Calculated properties

Within Boltzmann equation in r²SCAN, SrCu₂O₂ (No. 141) is found to have a share of the lattice thermal conductivity that is tunnelling between modes at 300 K by the Boltzmann equation in r2SCAN of 13.45 %, a ratio of the best direction's lattice thermal conductivity to the worst's at 300 K by the Boltzmann equation in r2SCAN of 1.09, a lattice thermal conductivity in r2SCAN at 300 K in the worst direction of 2.43 W/(m K), a mean width of the phonons, as a share of their frequency, at 300 K by the Boltzmann equation in r2SCAN of 5.60 % and a mean lattice thermal conductivity at 300 K by the Boltzmann equation in r2SCAN of 2.50 W/(m K).
Within r²SCAN, Y₂Ni₄Ga₃Ge (No. 115) is found to have a nearest neighbours (Ni–Ga) of 2.35 Å, a nearest neighbours (Ni–Ge) of 2.38 Å and a nearest neighbours (Y–Ni) of 3.10 Å.
NiAuSn4 (P4/mmm) was studied in OFR2, where its density of states within about 0.2 eV of the Fermi level equals 0.397 states/eV per atom.
Within HSE06 + SOC, the Si₁₋ₓGeₓ (x = 0.53125)/Si₁₋ₓGeₓ (x = 0.6875) heterojunction, pseudomorphic on Ge₀.₉₀₆₂₅Sn₀.₀₉₃₇₅(001) is found to have an electron barrier from the first layer into the second of 0.154 eV, a hole barrier from the first layer into the second of -0.075 eV, a computed first layer's gap of 0.431 eV and a computed second layer's gap of 0.510 eV.
Within r²SCAN + SOC, p-type carriers in AuInSnSe₃ (No. 63) (remark: The undoped crystal's own electrons and holes change the coefficient by 10 μV/K or more up to 10¹⁹ per cm³ at 600 K and up to 10¹⁹ at 900 K, and the second set's often at heavier doping and lower temperature too. Those values hang on the gap, and on giving electrons and holes the same relaxation time. r2SCAN usually makes a gap too narrow. HSE06 gives these bands a gap of 0.63 eV) is found to have a highest power factor over relaxation time (300 K) of 6.0 ×10¹⁰ W/(m K² s), a highest power factor over relaxation time (600 K) of 13 ×10¹⁰ W/(m K² s) and a highest power factor over relaxation time (900 K) of 19 ×10¹⁰ W/(m K² s).
Within r²SCAN+rVV10, N₄I (No. 33) is found to have a mean Bader charge (N) of -0.01 e and a mean Bader charge (I) of 0.04 e.
Within HSE06, Mo2IrNi (Pmmm) is found to have a density of states within about 0.2 eV of the Fermi level of 0.466 states/eV per atom and a mean Fermi velocity of 5.481 10⁵ m/s.
La₂Mn₂O₃Te₂ (No. 139) (biaxially strained by -2.4% in the (100) plane) was studied in Hartree-Fock, where its energy relative to the unstrained cell equals 10.52 meV/atom and its mean in-plane stress, positive in tension equals -3.217 GPa.
AgBSSe (I212121) was studied in PBEsol, where its mean electronic relative permittivity equals 8.920 and its long-wavelength refractive index (mean over directions) equals 2.987.
Within r²SCAN+rVV10, NaMgPuCl6 (P-31c) is found to have a computed band gap of 1.12 eV.
Within r²SCAN + SOC, electrons in the conduction band of RbAuTe (No. 51) (remark: The undoped crystal's own electrons and holes change the coefficient by 10 μV/K or more up to 10¹⁸ per cm³ at 900 K, and the second set's often at heavier doping and lower temperature too. Those values hang on the gap, and on giving electrons and holes the same relaxation time. r2SCAN usually makes a gap too narrow. HSE06 gives these bands a gap of 1.40 eV) is found to have a Seebeck coefficient at 600 K (doping 1e+18 per cm³) of -499 μV/K, a Seebeck coefficient at 600 K (doping 1e+19 per cm³) of -303 μV/K and a Seebeck coefficient at 600 K (doping 1e+20 per cm³) of -124 μV/K.
NaP₂ (No. 12) was studied in r²SCAN (remark: without LO-TO splitting), where its highest zone-center phonon frequency equals 501 cm-1.
Within rMS-RPBEl, the (001) surface plane of Nb₂Ni₇ (No. 12) (17.6 Å thin film) is found to have a work function of 4.90 eV.
Within r²SCAN, Si₈H₃Br₃ (No. 173) is found to have a formation energy of -0.18 eV/atom.
YFe₅Al₇ (No. 44) was studied in r²SCAN, where its nearest neighbours (Fe–Al) equals 2.49 Å, its nearest neighbours (Fe–Fe) equals 2.49 Å and its nearest neighbours (Y–Al) equals 2.92 Å.
The (100) surface plane of TaVO₅ (No. 85) (10.2 Å thin film) was studied in sX-LDA (remark: doubtful: the cell's symmetry or starting geometry may have kept it from a lower structure), where its surface electron affinity equals 6.04 eV.